Task: estimate the r2SCAN+U result for K3Mn4F12 in Im-3m.
Answer: electric field gradient V_zz at K 0.50 ×10²¹ V/m², K quadrupolar asymmetry parameter η_Q 0.00, modulus of the potassium nuclear quadrupole coupling e²Qq/h 0.736 MHz, highest pure quadrupole resonance frequency of potassium 0.368 MHz, electric field gradient V_zz at Mn 0.94 ×10²¹ V/m² and Mn quadrupolar asymmetry parameter η_Q 0.00